compound & space group & method & unit cell volume (hexagonal axes) [Å³] & number of atoms in the cell \\
\hline
CoAg & R$\bar{3}$m & PBE & 87.42 & 6 \\